Compound & Space group & Theory & Total spin moment [μB per formula unit] \\
\hline
OsBr$_{2}$Cl$_{2}$ & Cmmm, No. 65 & r2SCAN+rVV10 & 0.00 \\
BeAl$_{2}$SiN$_{4}$ & I$\bar{4}$2m, No. 121 & r2SCAN & 0.00 \\